1. Hf3ZrO (space group Pm-3m, #221), S at the O position (S_O), 1 in 8: OFR2 DOS within ~0.4 eV of EF 0.736 states/eV per atom
2. MgZrCo (space group Cmcm, #63): r²SCAN shear modulus G 28.9 GPa, Young's modulus 76.1 GPa, ν 0.32, density ρ 5.20 g/cc, bulk modulus 68.4 GPa, universal elastic anisotropy (AU) 7.1
3. zinc-blende magnesium selenide, Se vacancy (V_Se): r2SCAN+rVV10 with HSE06 band edges double donor level (2+/+) above Ev 1.92 eV, double donor level (2+/+) below Ec 1.75 eV, donor level (+/0) above Ev 1.98 eV, donor level (+/0) below Ec 1.69 eV
4. Pd3Zn10 (space group Cm, #8): r²SCAN enthalpy of formation -0.35 eV atom⁻¹
5. MgAu5 (space group C2/m, #12): r²SCAN average interband ε₂ between 800 and 2500 nm 29
6. Sr4Al5 (space group P6_3/mmc, #194): r²SCAN shortest Al–Al bond length 2.74 Å, Sr–Al nearest-neighbor distance 3.38 Å
7. POCl3 (space group Pnma, #62): r2SCAN+rVV10 distance to the convex hull 0.0 meV atom⁻¹, cohesive energy (E_coh) 3.34 eV atom⁻¹, density ρ 2.16 g/cc
8. ordered K2SnSbBr0.5Cl0.5 (space group R3m, #160), temperature: 600, bands: hse06, carriers: electrons, doping: 19: phonons at Γ and the response to a field (r2SCAN+rVV10) static dielectric constant εs (AMSET input) 9.0, effective polar phonon frequency in energy units 20 meV
9. YAgSi (space group P-62m), holes: r2SCAN with spin–orbit coupling (remark: The undoped crystal's own electrons and holes change the coefficient by 10 μV/K or more up to 10²⁰ per cm³ at 300 K, up to 10²¹ at 600 K and up to 10²¹ at 900 K, and the second set's often at heavier doping and lower temperature too. Those values, of which some even have their sign reversed, hang on the overlap, and on giving electrons and holes the same relaxation time. r2SCAN can close a real gap. HSE06 gives these bands no gap) thermoelectric power at 600 K and a carrier density of 1e+18 cm⁻³ -15 uV/K, thermoelectric power at 600 K and a carrier density of 1e+19 cm⁻³ -14 uV/K, thermoelectric power at 600 K and a carrier density of 1e+20 cm⁻³ -8 uV/K, thermoelectric power at 600 K and a carrier density of 1e+21 cm⁻³ 52 uV/K
10. BaNi(SeO3)2 (space group C2/c, #15), at 300 K: r2SCAN+U median speed of the phonons responsible for heat conduction along the hardest heat-flow direction 1.3 km/s, median lifetime of phonons carrying heat along the worst-conducting direction 4.3 ps
11. Mn2Ge (space group P6_3/mmc, #194), -0.5% biaxial strain in the (0001) plane: r2SCAN+rVV10 net magnetic moment μ 2.10 μB per atom
12. film of Fm-3m Pd (111) on P6_3/mmc MoSe2 (0001): r2SCAN+rVV10 minimum distance across the interface d_min 2.48 Å, interface dipole 0.43 eV